Simulation summary

According to HSE, Co2(CN2)3 in R-3c has a calculated minimum direct band gap of 2.61 eV.
According to HSE, cesium protactinium fluoride (CsPaF6) in R-3 has a calculated minimum direct band gap of 6.75 eV.
According to PET-OMat-S+D3(BJ) (machine-learned potential), an atomically thin sheet of ordered GaTe0.5Se0.25S0.25 in Cm (1 layer thick) has a cleaving energy of 0.30 J m-2.
According to PET-OMat-S+D3(BJ) (machine-learned potential), zinc blende InP in F-43m ((001) in-plane biaxial strain of +1.5%, no out-of-plane cell relaxation) has a total energy per atom referenced to zero strain of 4.878 meV atom⁻¹ and a mean biaxial stress (tension positive) of 1.966 GPa.
According to GGA-PBEsol, ordered Sn0.5Ge0.5 in Pmma (remark: doubtful) has a D(E) averaged from about 0.2 eV below to about 0.2 eV above E_F of 0.097 states/eV per atom.
According to r²SCAN, Li8MgNp2O12 in P-1 has a volume of 10.0 Å³/atom.
At the GGA-PBEsol level, AlBN2 in P-4m2 (+3% isotropic strain within the (001) plane) shows an isotropic shear modulus μ (Hill approximation) of 168.6 GPa, an aggregate Young's modulus Y (VRH) of 407.0 GPa, a stiffness matrix element C11 of 470.4 GPa, a stiffness matrix element C12 of 42.16 GPa and a stiffness matrix element C13 of 160.2 GPa.
At the r²SCAN level, Pd(BF4)F3 in P3m1 shows an energy required to liberate one F2 molecule of 1.76 eV per molecule and a first-step weight loss due to F2 release of 7.6 %.
According to r²SCAN, iron cobalt boride (FeCoB) in Fmmm has a largest atomic magnetic moment of 2.40 μB, a magnitude of the spin polarisation P at the Fermi energy of 59 % and an energy of the lowest non-ferromagnetic order relative to the ferromagnetic state of 102 meV per magnetic atom.
According to GGA-PBEsol, beta1-NiZn has a lowest principal resistivity ρ_min at room temperature (phonon scattering only) of 2.43 micro-ohm cm, a maximum-to-minimum directional resistivity ratio of 2.00, an electron-phonon resistivity at 77 K in the Ziman approximation of 0.56 micro-ohm cm, a temperature coefficient of resistivity (TCR) due to electron-phonon scattering at room temperature of 0.36 % per K, an electron momentum relaxation time at room temperature (Drude model) of 32.7 fs and a ħω_p (PBEsol) of 6.41 eV.
According to r²SCAN, VCuGa2 in P4/mmm has a net magnetic moment μ of 0.00 μB/atom.
At the PET-OMat-S (machine-learned potential) level, ordered Hf0.5Ti0.5N in R3m shows a wavenumber of the lowest-lying optical phonon at the Brillouin zone centre (negative if imaginary) of 139.7 cm⁻¹.
According to r²SCAN, neptunium copper germanide (NpCu2Ge2) in I4/mmm has a volume of 17.2 Å³/atom.
At the r²SCAN level, Ca(OH)F in P2_13 shows a crystallographic density D_x of 2.75 g/cc, a decomposition energy ΔE_d (compound minus competing phases) of 31 meV atom⁻¹ and an energy of cohesion of 4.86 eV per atom.
According to r²SCAN, Bi7Te4S3 in R3m has a calculated bandgap energy of 0.00 eV.
According to r²SCAN, lithium magnesium chloride (Li2MgCl4) in Cmmm has a volume of 19.5 Å³/atom.